According to MACE-MPA-0 (machine-learned potential), TaMnNi3Rh3 (Amm2) has a volume of the conventional unit cell of 214.9 Å³, a number of formula units Z of 2 and a volume per atom of 13.43 Å³.